Calculated properties

When FeRhIrZn in F-43m is calculated with r2SCAN, the first-neighbor distance r(Fe–Ir) is 2.59 angstrom, the first-neighbor distance r(Fe–Rh) is 2.59 angstrom and the first-neighbor distance r(Rh–Zn) is 2.59 angstrom. We ran r2SCAN on VIrGa in P-62m and found that its first-neighbor distance r(Ir–Ga) is 2.54 angstrom and its first-neighbor distance r(V–Ir) is 2.63 angstrom. When NiP2TeO8 in P21/m is calculated with r2SCAN+U, the first-neighbor distance r(P–O) is 1.49 angstrom, the first-neighbor distance r(Te–O) is 1.90 angstrom and the first-neighbor distance r(Ni–O) is 1.93 angstrom. When Ti6Bi2P in P-62m is calculated with r2SCAN, the first-neighbor distance r(Ti–P) is 2.47 angstrom and the first-neighbor distance r(Ti–Bi) is 2.85 angstrom.